First-principles data

HSE06+SOC predicts that holes in alpha-Y2Si2O7 in P-1 (remark: The holes are so heavy that they may hop rather than move in bands, which the calculation assumes) has a maximum power factor divided by relaxation time at 300 K of 2.0 ×10¹⁰ W/(m K² s), a maximum power factor divided by relaxation time at 600 K of 2.6 ×10¹⁰ W/(m K² s) and a maximum power factor divided by relaxation time at 900 K of 3.1 ×10¹⁰ W/(m K² s).
HSE06+SOC gives mobile electrons in sillenite Bi12GeO20 a maximum power factor divided by relaxation time at 300 K of 6.5 ×10¹⁰ W/(m K² s), a maximum power factor divided by relaxation time at 600 K of 14 ×10¹⁰ W/(m K² s) and a maximum power factor divided by relaxation time at 900 K of 19 ×10¹⁰ W/(m K² s).
r2SCAN+SOC predicts that valence-band holes in Ba3YRhO6 in R-3c (remark: The holes are so heavy that they may hop rather than move in bands, which the calculation assumes) has a maximum power factor divided by relaxation time at 300 K of 6.6 ×10¹⁰ W/(m K² s), a maximum power factor divided by relaxation time at 600 K of 7.0 ×10¹⁰ W/(m K² s) and a maximum power factor divided by relaxation time at 900 K of 7.5 ×10¹⁰ W/(m K² s).
HSE06+SOC gives valence-band holes in Bi2In2Se5 in P-3m1 a maximum power factor divided by relaxation time at 300 K of 2.6 ×10¹⁰ W/(m K² s), a maximum power factor divided by relaxation time at 600 K of 5.3 ×10¹⁰ W/(m K² s) and a maximum power factor divided by relaxation time at 900 K of 5.4 ×10¹⁰ W/(m K² s).